Simulation summary

We ran PET-OMAD-S (machine-learned potential) on Mg2SiGeO6 (R3) and found that its unit cell volume (hexagonal axes) is 279.4 Å³, its number of atoms in the cell is 30 and its volume per atom is 9.313 Å³.

We ran r2SCAN meta-GGA on rocksalt NZr and found that its unit cell volume (Z = 4) is 96.57 Å³.

When orthorhombic Ag5SbSe4 (Cmc2_1) is calculated with r2SCAN meta-GGA, the unit cell volume is 944.0 Å³ and the number of atoms in the cell is 40.

We ran r2SCAN+rVV10 on orthorhombic Ni3SbSr4 (Pmm2) and found that its unit cell volume (Z = 1) is 219.8 Å³.

When tetragonal GeS2 (I4_1/amd) is calculated with HSE06 hybrid DFT, the unit cell volume (Z = 4) is 254.2 Å³.

We ran vdW-DF-cx on trigonal HfO6Pd2 (P-31m) and found that its unit cell volume (Z = 1) is 100.5 Å³ and its volume per atom is 11.17 Å³.

When YVS6 (Pm) is calculated with rev-vdW-DF2, the unit cell volume (Z = 1) is 159.2 Å³.

We ran r2SCAN meta-GGA on trigonal GaRh3Sc2 (P-3m1) and found that its unit cell volume is 184.4 Å³, its number of formula units Z is 2 and its volume per atom is 15.37 Å³.

When monoclinic Cl7F2Fe2K3 (Cm) is calculated with r2SCAN+U+rVV10, the unit cell volume (28 atoms) is 625.5 Å³.

When GaAl3N3Sb (Cm) is calculated with HSE06 hybrid DFT, the unit cell volume (Z = 2) is 252.1 Å³ and the volume per atom is 15.75 Å³.

We ran MACE-MPA-0 (machine-learned potential) on tetragonal CuMoTi (P4/nmm) and found that its unit cell volume (6 atoms) is 88.94 Å³.

When orthorhombic Lu2O3 (Immm) is calculated with PBE0, the unit cell volume is 319.6 Å³ and the number of atoms in the cell is 20.